Q: What does G0W0@r²SCAN give for the chromium vanadium oxide CrVO3 [No. 148] (start: r²SCAN)?
A: The exchange splitting of the conduction band minimum from G0W0 on top of r2SCAN is 0.00 eV and the valence band edge spin splitting (G0W0 on r2SCAN) is 0.00 eV.

Task: estimate the G0W0@r²SCAN result for the manganese oxide MnO2 [No. 60] (start: r²SCAN).
Answer: exchange splitting of the conduction band minimum from G0W0 on top of r2SCAN 0.00 eV and valence band edge spin splitting (G0W0 on r2SCAN) 0.00 eV